- zinc orthoarsenite in Pbam, no. 55: r2SCAN energy of formation -1.52 eV/atom
- tin lead silicide (SnPbSi) in P3m1, no. 156: MS2 (remark: doubtful: it includes the strain energy of another functional's geometry) energy of formation 0.33 eV/atom
- C16H28Mg3N2O24 in P-1, no. 2: r2SCAN+rVV10 energy of formation -1.03 eV/atom
- B2 Fe5 Ge1 Nb2 in P4/mbm, no. 127: r2SCAN energy of formation -0.22 eV/atom
- Ti3VGa2N2 in P3m1: r2SCAN energy of formation -1.21 eV/atom
- yttrium aluminum indium nitride (Y2AlInN4) in Cmmm, no. 65: RPA@r2SCAN energy of formation -1.06 eV/atom
- olivine manganese orthogermanate: r2SCAN+U energy of formation -2.01 eV/atom
- Mg1 Pb3 Se2 Te2 in Cmmm, no. 65: revTPSS energy of formation -0.59 eV/atom
- Br1 C1 Cl1 Y2 in Cm, no. 8, Cm order: LDA (remark: doubtful: it includes the strain energy of another functional's geometry) energy of formation -1.73 eV/atom
- thallium indium iodide (TlIn2I3) in P21/m, no. 11: r2SCAN+rVV10 energy of formation -0.59 eV/atom
- iridium diselenide in Pnma, no. 62: r2SCAN+D4 energy of formation -0.42 eV/atom
- lithium copper silicide (Li3Cu12Si4) in I-43d, no. 220: r2SCAN energy of formation -0.14 eV/atom